## BiNiO3 (R3), at 600 K
r2SCAN+U results
cubic forces at classical thermal displacements percent of harmonic: 24
four phonon percent of heat carrying phonons scattering: 9
tunnelling percent of conductivity: 18

## Zn2PdO4 (P4_122), absolute temperature 600 K
r²SCAN results
cubic forces at classical thermal displacements percent of harmonic: 21
four phonon percent of heat carrying phonons scattering: 10
tunnelling percent of conductivity: 7

## GdBi2AuO6 (P2/m), absolute temperature 300 K
r²SCAN results
cubic forces at classical thermal displacements percent of harmonic: 16
four phonon percent of heat carrying phonons scattering: 6
tunnelling percent of conductivity: 6

## spinel CdCr2O4 (Fd-3m), at 600 K
r2SCAN+U results
cubic forces at classical thermal displacements percent of harmonic: 20
four phonon percent of heat carrying phonons scattering: 7
tunnelling percent of conductivity: 7

## BaCa4Cu2N4 (P4/ncc), absolute temperature 600 K
r²SCAN results
cubic forces at classical thermal displacements percent of harmonic: 27
four phonon percent of heat carrying phonons scattering: 10
tunnelling percent of conductivity: 23

## Cu2ZnSnTe2Se2 (C2), absolute temperature 300 K
r2SCAN+rVV10 results
cubic forces at classical thermal displacements percent of harmonic: 23
four phonon percent of heat carrying phonons scattering: 15
tunnelling percent of conductivity: 1

## TlHoS2 (R-3m), absolute temperature 300 K
r2SCAN+rVV10 results
cubic forces at classical thermal displacements percent of harmonic: 20
four phonon percent of heat carrying phonons scattering: 21
tunnelling percent of conductivity: 5

## ZrRhAs (F-43m), absolute temperature 300 K
r²SCAN results
cubic forces at classical thermal displacements percent of harmonic: 13
four phonon percent of heat carrying phonons scattering: 7
tunnelling percent of conductivity: 0.00

## Tm2CdS4 thiospinel, absolute temperature 600 K
r²SCAN results
cubic forces at classical thermal displacements percent of harmonic: 28
four phonon percent of heat carrying phonons scattering: 16
tunnelling percent of conductivity: 6

## CaSb4Te7 (P-3m1), absolute temperature 300 K
r2SCAN+rVV10 results
cubic forces at classical thermal displacements percent of harmonic: 21
four phonon percent of heat carrying phonons scattering: 9
tunnelling percent of conductivity: 12

## Be2Si2AsP3 (C2), absolute temperature 600 K
r²SCAN results
cubic forces at classical thermal displacements percent of harmonic: 20
four phonon percent of heat carrying phonons scattering: 10
tunnelling percent of conductivity: 0.00

## Ca2SnO2S2 (C2/m), at 300 K
r²SCAN results
cubic forces at classical thermal displacements percent of harmonic: 18
four phonon percent of heat carrying phonons scattering: 12
tunnelling percent of conductivity: 6